Compound & Space group & System & Functional & Result \\
\hline
Ba7Al16SnO32 & P3 & - & r2SCAN0 & volume 15 Å³ per atom \\
Ni3Cu & Cmmm & - & r2SCAN+SOC & spin magnetisation 0.53 T \\
PdAuO2 & R-3m & - & SevenNet-0 (machine-learned potential) & volume 15 Å³ per atom \\
CuSi2P3 & Imm2 & -3% equibiaxial strain in (100) & PET-OMAD-S (machine-learned potential) & mean lattice thermal conductivity at 300 K 22.77 W/(m K); mean lattice thermal conductivity at 300 K with a single isotope of each element 23.14 W/(m K) \\
Ca3Cu3(AsO4)4 & P21/c & - & DFT-r2SCAN & elastic constant (C46) -2.3 GPa \\
La4GeAsTe2 & P2/m & - & r2SCAN+rVV10 & volume 32 Å³ per atom \\
HfW4C5 & P63/mmc & - & DFT-r2SCAN & volume 11 Å³ per atom \\
TlZnCdBO3Cl2 & R3 & under 0.5 GPa & HSE06+BSE & binding energy of the lowest direct exciton 1.016 eV; energy of the lowest bright exciton 4.082 eV; refractive index at 589 nm with excitons 1.913 \\
DyRh2PtB & P4/mmm & - & DFT-HSE06 & lowest optical phonon at the zone centre (negative if imaginary) 89.26 cm⁻¹ \\
Ba2Te3O8 & C2/c & - & r2SCAN+rVV10 shifted to the HSE06 gap & refractive index at 589 nm (along b) 1.73; refractive index at 589 nm (at 49° from a) 1.73; refractive index at 589 nm (at 40° from c) 1.83 \\
AgNbO3/SrTi0.5Sn0.5O3 (substrate: KTaO3(001)) & - & - & a dielectric-dependent hybrid+SOC & hole barrier from the first layer into the second 1.123 eV; calculated first layer's gap 2.241 eV; calculated second layer's gap 5.191 eV \\
Mg2MnNbO6 & P1 & - & DFT-HSE06 & calculated band gap 2.9 eV \\
HfZr2Bi3 & Cmcm & - & r2SCAN+rVV10 & reflectance (450 nm) 46 %; reflectance (550 nm) 50 %; reflectance (633 nm) 51 %; reflectance (650 nm) 51 % \\
Sm3Co2Ge3 & Cmcm & - & DFT-r2SCAN & field gradient Vzz (Co) -5.58 ×10²¹ V/m²; field gradient's asymmetry (Co) 0.84; quadrupole coupling size (Co) 56.6 MHz; highest NQR line (Co) 11.2 MHz \\
KInSe2 & P-3m1 & - & vdW-DF3-opt1 & hole mass (harmonic mean over directions) 0.584 m_e; shear modulus (Hill average) 22.55 GPa; Young's modulus (Hill average) 57.22 GPa; elastic constant C11 76.60 GPa; elastic constant C12 29.72 GPa \\
ordered Mg0.875Cd0.0625Zn0.0625O & P4/mmm & - & DFT-r2SCAN & lattice thermal conductivity in its best direction at 300 K by the Boltzmann equation in r2SCAN 15.98 W/(m K) \\